Calculated properties

Sr2Sn4Te5S (C2/m); AM05; unit cell volume (24 atoms): 764.8 Å³; volume per atom: 31.87 Å³
monoclinic Sm2O3; PBE+D3; unit cell volume (30 atoms): 448.5 Å³
Sr3TiFe2O9 (P4/mmm); r2SCAN meta-GGA; unit cell volume (15 atoms): 173.0 Å³; volume per atom: 11.53 Å³
GaInAsSb (P3m1); DFT (PBEsol); unit cell volume: 113.3 Å³; number of formula units Z: 1; volume per atom: 28.33 Å³
Sc6Mg2N (Fm-3m); DFT (PBEsol); unit cell volume (Z = 4): 740.5 Å³
BaSnGe3O9 (P-6c2); r2SCANh; unit cell volume (28 atoms): 425.0 Å³
MnFeNi (P3m1); DFT (PBEsol); unit cell volume: 30.52 Å³; number of atoms in the cell: 3; volume per atom: 10.17 Å³
tetragonal Nb5Ge3; vdW-DF3-opt2; unit cell volume: 529.9 Å³; number of atoms in the cell: 32
HfZrIr4Zn2 (P4/mmm); r2SCAN meta-GGA; unit cell volume (8 atoms): 124.2 Å³
stannite Cu2ZnGeTe4; HISS; unit cell volume (16 atoms): 434.0 Å³
PbHgSeTe (R3m); PET-OMat-S (machine-learned potential); unit cell volume (hexagonal axes): 360.4 Å³; number of formula units Z: 3; volume per atom: 30.03 Å³
ErBi2O4Cl (P4/mmm); DFT (PBEsol); unit cell volume: 129.8 Å³; number of atoms in the cell: 8; volume per atom: 16.22 Å³